1. InAlO₃ [Pnma]: PBEsol cell volume (Z = 4) 196.5 Å³, volume per atom 9.826 Å³
2. Sr₂SnTiO₆ [Fm3̄m]: PBE cell volume (40 atoms) 520.6 Å³
3. VNiPd6 [Pm]: r²SCAN cell volume 115.0 Å³, number of formula units Z 1, volume per atom 14.37 Å³
4. Ir₄SbAs₃Te₄ [Cm]: r²SCAN unit cell volume 511.6 Å³, number of formula units Z 2
5. HfTiN [Pmn2₁]: PET-MAD-S 1.6 (machine-learned potential) unit-cell volume (6 atoms) 82.59 Å³
6. BaAsO₃ [Fm3̄m]: HSE06 unit cell volume (40 atoms) 517.4 Å³
7. HfSSe [P3m1]: LDA unit cell volume 66.10 Å³, number of atoms in the cell 3
8. KCoTeCl [P4/nmm]: r2SCAN+rVV10 cell volume V (Z = 2) 235.9 Å³, volume per atom 29.49 Å³
9. BeAg2IBr3 [Cm]: GFN1-xTB (tight binding) unit cell volume 448.8 Å³, number of atoms in the cell 14
10. ScPb2BiO6 [Amm2]: SevenNet-0 (machine-learned potential) cell volume 307.1 Å³, number of atoms in the cell 20
11. cubic GaSb: WC unit cell volume (Z = 4) 228.3 Å³
12. (H3O)Fe2O(AsF6)4F [Pmc21]: r2SCAN+U+rVV10 conventional cell volume 857.5 Å³, number of atoms in the cell 72
13. Cd₂Mn₂O₇ [Fd3̄m]: WC volume of the conventional unit cell (Z = 8) 938.0 Å³
14. monoclinic B2S3 [P21/c]: rVV10 unit cell volume (40 atoms) 786.8 Å³, volume per atom 19.67 Å³
15. ZrCoAl₂ [Cmcm]: r²SCAN cell volume (Z = 4) 248.8 Å³, volume per atom 15.55 Å³
16. MnFe₃F₁₂ [C2/c]: r2SCAN+U volume of the unit cell (Z = 4) 803.8 Å³
17. ScSbS [P4/nmm]: PBEsol volume of the unit cell 126.5 Å³, number of atoms in the cell 6
18. SnGeS2 [R-3m]: PBEsol cell volume (hexagonal axes, 12 atoms) 254.7 Å³, volume per atom 21.22 Å³
19. AgSn₁₂Si₁₆P₃ [P1]: r²SCAN cell volume V 800.6 Å³, number of atoms in the cell 32
20. Sr2CaS3 [P-3m1]: PET-OMAD-S (machine-learned potential) conventional cell volume (6 atoms) 150.8 Å³, volume per atom 25.13 Å³
21. Ti₁₉C₁₆O₄ [P3̄m1]: r²SCAN cell volume V (39 atoms) 401.3 Å³
22. CsCdAuS2 [Cmme]: r2SCAN+rVV10 unit cell volume (Z = 4) 551.8 Å³, volume per atom 27.59 Å³
23. MgHg10TcTe4S8 [P1]: r2SCAN+rVV10 unit-cell volume (Z = 1) 669.4 Å³, volume per atom 27.89 Å³
24. CsNa₂Au₃Sb₂ [R3̄m]: r2SCAN+rVV10 volume of the unit cell (hexagonal axes) 666.7 Å³, number of formula units Z 3